Formula, System, Functional, "p-type PF_max (600 K, τ = 10 fs) [μW/(cm K²)]", Maximum p-type power factor along the best axis at 600 K (τ = 10 fs) [μW/(cm K²)], "Thermoelectric power factor (PF) anisotropy ratio, best/worst axis, with hole doping optimised for the best axis (T = 600 K)"
pyrite-type OsTe2, "temperature: 600, bands: hse06, doping: 21", "Boltzmann transport at a constant relaxation time (r2SCAN's bands fitted to HSE06's, with spin-orbit coupling)", 32.1, 32.1, 1.0